When amorphous Al80B13Ca7 oxide is calculated with r2SCAN with HSE06's shift (remark: a learned potential made the glass), the computed Tauc gap is 5.850 eV and the refractive index at 633 nm is 1.657.

When Ta₂O₅–BaO glass (70.9 mol% Ta₂O₅, 29.1 mol% BaO) is calculated with r2SCAN with HSE06's shift (remark: a learned potential made the glass), the computed Tauc gap is 4.856 eV and the refractive index at 633 nm is 2.005.

When HfO₂–Sc₂O₃–La₂O₃ glass (67.5 mol% HfO₂, 21.2 mol% Sc₂O₃, 11.3 mol% La₂O₃) is calculated with r2SCAN with HSE06's shift (remark: a learned potential made the glass), the computed Tauc gap is 5.398 eV and the refractive index at 633 nm is 2.085.

We ran r2SCAN with HSE06's shift on Ge₂₅Sb₂₅Te₂₆Se₂₄ glass (at.%) (remark: a learned potential made the glass; this method failed a lab check: Tauc gap, between like materials) and found that its computed Tauc gap is 0.674 eV.

We ran r2SCAN with HSE06's shift on Sn₉Ge₂₁Te₅Se₆₅ glass (at.%) (remark: a learned potential made the glass; this method failed a lab check: Tauc gap, between like materials) and found that its computed Tauc gap is 1.324 eV.

We ran r2SCAN with HSE06's shift on Al₂O₃–B₂O₃–SiO₂ glass (59.5 mol% Al₂O₃, 20.7 mol% B₂O₃, 19.8 mol% SiO₂) (remark: a learned potential made the glass) and found that its computed Tauc gap is 6.091 eV and its refractive index at 633 nm is 1.623.

We ran r2SCAN with HSE06's shift on HfO₂–La₂O₃–SiO₂ glass (67.1 mol% HfO₂, 22 mol% La₂O₃, 11 mol% SiO₂) (remark: a learned potential made the glass) and found that its computed Tauc gap is 5.610 eV and its refractive index at 633 nm is 2.016.

We ran r2SCAN with HSE06's shift on HfO₂–SrO–Ta₂O₅–TiO₂ glass (50.6 mol% HfO₂, 24.7 mol% SrO, 12.4 mol% Ta₂O₅, 12.4 mol% TiO₂) (remark: a learned potential made the glass) and found that its computed Tauc gap is 4.754 eV and its refractive index at 633 nm is 2.029.

We ran r2SCAN with HSE06's shift on Al₂O₃-B₂O₃ glass (molar ratio 78:22) (remark: a learned potential made the glass) and found that its computed Tauc gap is 6.010 eV and its refractive index at 633 nm is 1.642.

We ran r2SCAN with HSE06's shift on As₁₆Te₆Se₇₈ glass (at.%) (remark: a learned potential made the glass; this method failed a lab check: Tauc gap, between like materials) and found that its computed Tauc gap is 1.272 eV.

When Hf₀.₈₁Al₀.₁₂Si₀.₀₇O₁.₆₉N₀.₁₇ glass is calculated with r2SCAN with HSE06's shift (remark: a learned potential made the glass), the computed Tauc gap is 4.562 eV and the refractive index at 633 nm is 2.070.

When Sb₃₇Te₅₄Se₉ glass (at.%) is calculated with r2SCAN with HSE06's shift (remark: a learned potential made the glass; this method failed a lab check: Tauc gap, between like materials), the computed Tauc gap is 0.693 eV.

We ran r2SCAN with HSE06's shift on amorphous Ti70Zr30 oxide (remark: a learned potential made the glass) and found that its computed Tauc gap is 4.092 eV and its refractive index at 633 nm is 2.348.

We ran r2SCAN with HSE06's shift on B₂O₃–SiO₂ glass (38.9 mol% B₂O₃, 61.1 mol% SiO₂) (remark: a learned potential made the glass) and found that its computed Tauc gap is 8.255 eV and its refractive index at 633 nm is 1.471.

When amorphous As16P5Se79 is calculated with r2SCAN with HSE06's shift (remark: a learned potential made the glass; this method failed a lab check: Tauc gap, between like materials), the computed Tauc gap is 1.517 eV.

When Ta₂O₅–Ga₂O₃ glass (75 mol% Ta₂O₅, 25 mol% Ga₂O₃) is calculated with r2SCAN with HSE06's shift (remark: a learned potential made the glass), the computed Tauc gap is 4.881 eV and the refractive index at 633 nm is 2.032.